Calculated properties

DFT (r2SCAN) predicts that AgCTiZr2 (P4/mmm) has an elastic constant C11 of 324 GPa, an elastic constant C12 of 55.0 GPa, an elastic constant C13 of 68.9 GPa, an elastic constant C33 of 305 GPa, an elastic constant C44 of 81.5 GPa and an elastic constant C66 of 76.0 GPa. DFT (r2SCAN) predicts that AgLa2Ni4Sn3 (P-4m2) has a cell volume per atom of 20.0 Å³/atom. r2SCAN with HSE06 band edges predicts that Pm incorporated on the Ca sublattice in CaLu2O4 (Pnma) (in the growth that favours it most) has a charge-state +1 formation energy (E_F at the VB maximum) of -4.35 eV and a charge-state -1 formation energy (E_F at the VB maximum) of 5.51 eV. DFT (r2SCAN) gives Lu5N17Si9 (P-42m) a net spin moment of 0.00 μB per atom. r2SCAN+U predicts that Mg2TaVO6 (R3) has a net spin moment of 0.00 μB per atom. r2SCAN+rVV10 predicts that Cl8Na6Tl (Fm-3m) has a distance to the convex hull of 45 meV per atom, an E_coh per atom of 3.19 eV atom⁻¹, a mass density of 2.96 g/cm^3 and an energy of formation including the spin-orbit interaction of -1.875 eV atom⁻¹. r2SCAN+rVV10 predicts that K2S7Sb4 (C2/c) (remark: without LO-TO splitting) has a highest phonon wavenumber at q = 0 (without LO–TO splitting) of 342 cm-1. DFT (r2SCAN) gives AsO7P2 (P1) an ω_LO,max of 1330 cm-1. r2SCAN with HSE06 band edges predicts that Nd on Ca's site in Ba2CaF6 (Immm) (remark: further charges may be stable) has a ZPL (h⁺ capture at q = 0) of 7.68 eV, a structural relaxation energy after a defect of charge 0 captures a hole of 1.53 eV, an avg. phonon energy (h⁺ capture at q = 0) of 36 meV, a S (Huang–Rhys, lower bound) for h⁺ capture at q = 0 of 42.8, a classical barrier for nonradiative hole capture in charge state 0 of 6.16 eV and a vertical emission energy for radiative hole capture by the 0 state of 6.15 eV. DFT (r2SCAN) predicts that IrPS (P2_13) has an electronic part of the relative permittivity (ε_el) of 13.0, an ε_ionic of 2.60, an optical refractive index of 3.61, an optical anisotropy Δn of 0.000, an electronic zero-frequency reflectivity R(0) of 0.320 and an electronic polarizability volume of 8.69 Å³ per formula unit. DFT (r2SCAN) gives O4Pb3 (Pbam) (-0.75% biaxial strain in the (100) plane) an E_strain of 0.956 meV per atom and a mean in-plane stress σ_∥ (positive = tensile) of -1.217 GPa. LDA+U gives CaTi2O5 (P-1) a computed band-gap energy of 3.19 eV.